crystal, symmetry, functional, result
Mg3Ni20Si6, Fm-3m, DFT (r2SCAN), unit cell volume 1373 Å³; number of atoms in the cell 116
PuTe, Pm3̄m, DFT (LDA), unit cell volume 49.75 Å³; number of atoms in the cell 2; volume per atom 24.88 Å³
BiAuS₂, Pm, r2SCAN+rVV10, unit cell volume 195.3 Å³; number of atoms in the cell 8
Cu₂HgSiSe₃S, Cm, DFT (r2SCAN), unit cell volume (16 atoms) 346.4 Å³; volume per atom 21.65 Å³
Sr4AuCd3, P4/mmm, DFT (r2SCAN), unit cell volume (Z = 1) 251.3 Å³
AgAuTe4, P2/c, r2SCAN+rVV10, unit cell volume 340.7 Å³; number of atoms in the cell 12
BaLaInSe₄, P2₁/m, r2SCAN+rVV10, unit cell volume (Z = 2) 426.7 Å³
InAl3As4, Amm2, GFN1-xTB (tight binding), unit cell volume 352.8 Å³; number of formula units Z 2; volume per atom 22.05 Å³
MoSbO₅, P1̄, r2SCAN+rVV10, unit cell volume 523.3 Å³; number of atoms in the cell 42
Te₂BiAsCl₂, Cm, HSE06+D3, unit cell volume 737.8 Å³; number of formula units Z 4
SrNi₂Mg₃, P6/mmm, DFT-PBEsol, unit cell volume 120.8 Å³; number of atoms in the cell 6
NbVRh₆, P6̄m2, DFT (r2SCAN), unit cell volume (Z = 1) 111.7 Å³
Pb₂ZrTiO₆, R3m, DFT-PBEsol, "unit cell volume (hexagonal axes, 30 atoms) 399.6 Å³"
ZnSnO₃, Amm2, DFT (r2SCAN), unit cell volume (Z = 2) 166.7 Å³
NaIrF₆, R3̄, BLYP, "unit cell volume (hexagonal axes, Z = 3) 370.7 Å³"
Tc₃Ge₂As, Pnma, r2SCAN+rVV10, unit cell volume (24 atoms) 361.4 Å³